DFT results

- TiSn₂S₆ (space group P3̄m1, trigonal), vanadium replacing Ti, site fraction 1/4: PBE+D3(BJ) largest spin moment on one atom 1.016 μB
- Pt₂AgCd₇ (space group R3̄m, rhombohedral): r²SCAN volume 24.1 Å³ per atom
- Ag₂CuSn (space group I4̄m2, tetragonal): r²SCAN density of states within about 0.2 eV of the Fermi level 0.243 states/eV per atom, shear modulus (Hill average) 19.58 GPa, Young's modulus (Hill average) 55.02 GPa, elastic constant C11 113.1 GPa, elastic constant C12 79.33 GPa, elastic constant C13 92.90 GPa
- GaAlF4 (space group Cmcm): r²SCAN net magnetic moment 0.00 μB per atom